{"compound": "WMoSe₄ (tungsten molybdenum selenide)", "space_group": "P6̄m2, hexagonal", "method": "r2SCAN and r2SCAN+rVV10", "electronic permittivity": 12.3, "ionic permittivity": 0.21, "refractive index": 3.51, "birefringence": 1.344, "reflectance below the gap": 0.310, "electronic polarisability [Å³ per formula unit]": 23.4}
{"compound": "V-Mo-Ir compound V₆MoIr", "space_group": "Amm2, orthorhombic", "method": "DFT (r2SCAN)", "states at the Fermi level [per eV per atom]": 0.77}
{"compound": "LaCoF₅ (lanthanum cobalt fluoride)", "space_group": "C2/c, monoclinic", "method": "r2SCAN+U", "electron mass (along a) [m_e]": 48}
{"compound": "La2PdAg", "space_group": "P21/m", "method": "DFT (r2SCAN)", "absorption of a small sphere in water (400 to 700 nm) [μm²/μm³]": 24, "absorption of a small sphere in water (700 to 1350 nm) [μm²/μm³]": 7.2}
{"compound": "Ti-Ni-Ga compound TiNiGa", "space_group": "P6̄2m, hexagonal", "method": "DFT (r2SCAN)", "elastic constant (C11) [GPa]": 259, "elastic constant (C12) [GPa]": 83.5, "elastic constant (C13) [GPa]": 160, "elastic constant (C33) [GPa]": 146, "elastic constant (C44) [GPa]": 107}
{"compound": "TiSr₂GeO₆", "space_group": "Fm3̄m, cubic", "method": "PBE0", "electronic permittivity": 4.37, "lowest optical vibration at Γ [cm⁻¹]": 84, "highest vibration at Γ, with the longitudinal shift [cm⁻¹]": 845}
{"compound": "ScWC₂ (scandium tungsten carbide)", "space_group": "R3̄m, rhombohedral", "method": "DFT (r2SCAN)", "plasma frequency [eV]": 5.22, "rms Fermi velocity [×10⁵ m/s]": 5.35, "resistivity times mean free path [×10⁻¹⁶ Ω m²]": 10.2, "lowest plasma frequency [eV]": 4.98, "highest plasma frequency [eV]": 5.34, "resistivity times mean free path along best axis [×10⁻¹⁶ Ω m²]": 9.95}
{"compound": "rock-salt ZrN", "space_group": "Fm3̄m, cubic", "system": "applied [001]–[110] shear of +2.25%", "method": "DFT (r2SCAN)", "density of states within about 0.2 eV of the Fermi level [states/eV per atom]": 0.322, "mean Fermi velocity [10⁵ m/s]": 10.38, "energy relative to the unstrained cell [meV/atom]": 2.110, "shear stress [GPa]": 2.601}
{"compound": "Ru₂TaZrSbTe (112)", "space_group": "P4̄m2, tetragonal", "method": "DFT (r2SCAN)", "surface ionization energy [eV]": 4.0}
{"compound": "C₁₀H₆N₂O₄", "space_group": "P1̄, triclinic", "system": "substitutional Cl impurity at the O site (ClO), 2i Wyckoff site with reduced coordinates (0.29, 0.43, 0.92)", "method": "r2SCAN+rVV10 with HSE06 band edges", "zero phonon line (electron capture at charge +1) [eV]": 2.18, "relaxation energy (electron capture at charge +1) [eV]": 0.19, "mean phonon energy (electron capture at charge +1) [meV]": 135, "classical barrier to nonradiative capture (electron capture at charge +1) [eV]": 5.15, "emission peak if radiative (electron capture at charge +1) [eV]": 1.99, "emission width at 300 K (electron capture at charge +1) [eV]": 0.38}
{"compound": "Rh₂PtSb (rhodium platinum antimonide)", "space_group": "P4/mmm, tetragonal", "method": "DFT (r2SCAN)", "electrons per atom (filled shells, Sb 5p)": 3.0, "band centre from the Fermi level (filled shells, Sb 5p) [eV]": -5.60}
{"compound": "rock-salt LaO", "system": "-3% (001) biaxial strain", "method": "TM", "density of states within about 0.2 eV of the Fermi level [states/eV per atom]": 0.468, "mean Fermi velocity [10⁵ m/s]": 7.454, "energy relative to the unstrained cell [meV/atom]": 33.21, "mean in-plane stress, positive in tension [GPa]": -11.12}
{"compound": "Ti-Nb-In compound Ti₂Nb₂In", "space_group": "C2/m, monoclinic", "method": "DFT (r2SCAN)", "volume [Å³ per atom]": 18}
{"compound": "SrCs₃Ge₂Cl₉", "space_group": "P3̄m1, trigonal", "method": "r2SCAN+rVV10", "electrons per atom (filled shells, Cs 5p)": 6.0, "band centre from the valence band top (filled shells, Cs 5p) [eV]": -7.95, "electrons per atom (filled shells, Ge 4s)": 1.9, "band centre from the valence band top (filled shells, Ge 4s) [eV]": -6.22, "electrons per atom (filled shells, Ge 4p)": 1.5, "electrons per atom (filled shells, Cl 3p)": 5.6}
{"compound": "Cu₂ZnZrS₄ (copper zinc zirconium sulfide)", "space_group": "I4̄2m, tetragonal", "method": "DFT (r2SCAN)", "elastic constant (C11) [GPa]": 98.2, "elastic constant (C12) [GPa]": 78.0, "elastic constant (C13) [GPa]": 68.0, "elastic constant (C33) [GPa]": 93.4, "elastic constant (C44) [GPa]": 21.3, "elastic constant (C66) [GPa]": 30.6}
{"compound": "Ca₂RuCu₃Ge₄ (calcium ruthenium copper germanide)", "space_group": "P4̄m2, tetragonal", "method": "DFT (r2SCAN)", "elastic constant (C13) [GPa]": 79.8, "elastic constant (C33) [GPa]": 156, "elastic constant (C66) [GPa]": 36.5}